LaTi2SbO6 (No. 8)
functional: SevenNet-l3i5 (machine-learned potential)
conventional cell volume (Z = 2): 259.3 Å³

In2AlAs2N (No. 44)
functional: rVV10
unit cell volume (Z = 2): 268.4 Å³
volume per atom: 22.37 Å³

Ag3NbSe2Te2 (No. 35)
functional: DFT (r2SCAN)
volume of the conventional unit cell: 502.0 Å³
number of formula units Z: 2

ordered InAs0.5Sb0.5 (No. 156)
functional: DFT (PBE)
unit cell volume (4 atoms): 130.8 Å³
volume per atom: 32.70 Å³